* KInF2Cl2 (#123): PET-MAD-S 1.6 (machine-learned potential) conventional cell volume (Z = 1) 141.4 Å³
* ZrNiCuAl (#164): DFT-HSE06 unit cell volume 119.5 Å³, number of formula units Z 2
* SnSi2C3 (Cmc21): PET-OMAD-S (machine-learned potential) volume of the conventional unit cell 286.1 Å³, number of formula units Z 4
* GeSiO4 (#65): DFT (LDA) unit cell volume 100.9 Å³, number of formula units Z 2
* ZrTiPt2Si2 (#115): PET-OMAD-S (machine-learned potential) conventional cell volume 105.9 Å³, number of atoms in the cell 6
* BeCdSi2As4 (#82): DFT-r2SCAN unit cell volume 342.4 Å³, number of formula units Z 2
* Ta3VRh4 (#139): DFT-HSE06 cell volume V 240.1 Å³, number of formula units Z 2
* Cs2NbI6 (Fm-3m): PET-OMAD-S (machine-learned potential) unit cell volume 1443 Å³, number of atoms in the cell 36
* Mn2PdAu (#139): DFT-r2SCAN volume of the conventional unit cell (8 atoms) 124.8 Å³
* La6Fe9Al4As (#140): DFT-r2SCAN unit cell volume (80 atoms) 1622 Å³
* BaRuAs (#129): DFT-r2SCAN cell volume (6 atoms) 175.2 Å³, volume per atom 29.20 Å³
* Fe2CoB2 (#127): DFT-r2SCAN cell volume V 86.70 Å³, number of atoms in the cell 10